DFT results

1. Ti-Co-Sn compound Ti<sub>3</sub>Co<sub>2</sub>Sn<sub>3</sub> (P-62m, hexagonal): DFT (r2SCAN) reflectivity for light of wavelength 450 nm 52 %, reflectivity for light of wavelength 550 nm 51 %, reflectivity for light of wavelength 633 nm 53 %, reflectivity for light of wavelength 650 nm 53 %
2. Nb-Mo-Cr compound Nb<sub>2</sub>MoCr (Imma, orthorhombic): DFT (r2SCAN) reflectivity for light of wavelength 450 nm 60 %, reflectivity for light of wavelength 550 nm 60 %, reflectivity for light of wavelength 633 nm 60 %, reflectivity for light of wavelength 650 nm 61 %
3. ScHf2Zr (R3m): DFT (r2SCAN) reflectivity for light of wavelength 450 nm 50 %, reflectivity for light of wavelength 550 nm 55 %, reflectivity for light of wavelength 633 nm 55 %, reflectivity for light of wavelength 650 nm 55 %
4. Mg-Au compound MgAu<sub>4</sub> (I4/m, tetragonal): DFT (r2SCAN) reflectivity for light of wavelength 450 nm 55 %, reflectivity for light of wavelength 550 nm 68 %, reflectivity for light of wavelength 633 nm 80 %, reflectivity for light of wavelength 650 nm 81 %